First-principles data

| crystal | space group | theory | remark | result |
|---|---|---|---|---|
| Y2In2Te | R-3m | r2SCAN meta-GGA | - | total magnetic moment per formula unit 0.00 μ_B |
| AsLuOV | Pmma | SCAN+rVV10 | - | magnetic moment 0.00 μB per formula unit |
| LuRhGe | Pnma | GGA-PBE | - | total magnetic moment 0.00 μB/formula unit |
| (C4H4N2)(C2I2) | C2/m | rev-vdW-DF2 | - | total magnetic moment per formula unit 0.00 μB |
| DyN3Zr2 | P-3m1 | optB86b-vdW+U | doubtful: the cell isn't fully relaxed; another spin order may be lower | magnetic moment per formula unit 5.03 μB |
| As2BaFePd | P3m1 | r2SCAN meta-GGA | - | net moment 0.00 μB/formula unit |
| AgAl2CoCu | Cmcm | PBEsol+SOC | another spin order may be lower | net magnetic moment 1.60 μB per formula unit |
| Ga16Hf6Pd7 | Fm-3m | r2SCAN meta-GGA | - | net moment 0.00 μB/formula unit |
| Co7Ge | Pmm2 | r2SCAN meta-GGA | - | magnetic moment 11.97 μB/formula unit |
| Bi3Rh | Pnma | rev-vdW-DF2 | - | net moment per formula unit 0.00 μB |
| CsKN4Tc2 | I-4 | r2SCAN meta-GGA | - | total spin moment 0.00 μB per formula unit |
| Pd4Si | Cmmm | r2SCAN meta-GGA | - | total spin moment 0.00 μB/formula unit |
| Ge2O5Rb2 | R32 | r2SCAN+rVV10 | - | magnetic moment 0.00 μB/formula unit |
| Co2NbPb | Fm-3m | rMGGAC | another spin order may be lower | total magnetic moment per formula unit 3.00 μB |
| Co4Li5MnO10 | C2/m | PBE+U | another spin order may be lower | total spin moment 4.0 μB/formula unit |
| Y2MoN4 | Fd-3m | r2SCAN meta-GGA | - | total spin moment 0.00 μB per formula unit |